At the DFT (PBE) level, Ta3Fe2OsSb3 (Imm2) shows a formation energy from the elements of -0.25 eV/atom.

According to r²SCAN+rVV10, KCuSb2TeSe3 (Cmcm) has a formation energy from the elements of -0.43 eV/atom.

According to r²SCAN+rVV10, BaPb2S3 (Cmcm) has a formation energy from the elements of -1.25 eV/atom.

According to DFT (PBEsol), C15 HfZn2 (Fd-3m) has a formation energy from the elements of -0.24 eV/atom.